Task: estimate the MACE-MPA-0 (machine-learned potential) result for Ba3Bi2O6 (space group I4/mmm).
Answer: unit cell volume (22 atoms) 439.1 Å³

Q: What does SevenNet-l3i5 (machine-learned potential) give for IrAl3 (space group R-3m, #166)?
A: The unit cell volume (hexagonal axes, 12 atoms) is 184.6 Å³.

Task: estimate the PET-MAD-S 1.6 (machine-learned potential) result for chalcopyrite ZnGeSb2 (space group I-42d).
Answer: unit cell volume 455.7 Å³ and number of formula units Z 4

Task: estimate the RPBE result for CdMgTe2 (space group P3m1, #156).
Answer: unit cell volume 147.1 Å³, number of formula units Z 1 and volume per atom 36.78 Å³

Task: estimate the GGA-PBEsol result for Sr2ZrTiO6 (space group Pmm2, #25).
Answer: unit cell volume 131.2 Å³, number of formula units Z 1 and volume per atom 13.12 Å³

Task: estimate the PET-OMat-S (machine-learned potential) result for NaLiW2O4 (space group C2/m, #12).
Answer: unit cell volume 175.0 Å³ and number of formula units Z 2

Q: What does r²SCAN give for Ca8Ir2Pt (space group Cm, #8)?
A: The unit cell volume is 632.9 Å³ and the number of atoms in the cell is 22.

Task: estimate the revPBE result for CeIn3 (space group Pm-3m).
Answer: unit cell volume (4 atoms) 107.8 Å³

Q: What does rVV10 give for TiPt3S8 (space group P-3m1)?
A: The unit cell volume is 233.6 Å³ and the number of formula units Z is 1.

Task: estimate the r²SCAN result for K2CdGeS4 (space group I-42m).
Answer: unit cell volume (Z = 2) 394.6 Å³

Q: What does r²SCAN+U give for NaV4O8 (space group Cm)?
A: The unit cell volume is 289.1 Å³ and the number of atoms in the cell is 26.

Task: estimate the r²SCAN result for LaYZnGaGeAsO2 (space group R3m, #160).
Answer: unit cell volume (hexagonal axes, Z = 3) 449.0 Å³

Task: estimate the GGA-PBEsol result for NaAlSi (space group P4/nmm, #129).
Answer: unit cell volume 123.1 Å³ and number of formula units Z 2

Task: estimate the GGA-PBEsol result for Ba4AsBr5 (space group Immm).
Answer: unit cell volume 776.4 Å³ and number of atoms in the cell 20

Task: estimate the OFR2 result for SrCaAs2P4 (space group P1).
Answer: unit cell volume 176.7 Å³ and number of formula units Z 1

Q: What does MACE-MPA-0 (machine-learned potential) give for lead zirconate (PbZrO3) (space group Amm2, #38)?
A: The unit cell volume (Z = 2) is 152.6 Å³ and the volume per atom is 15.26 Å³.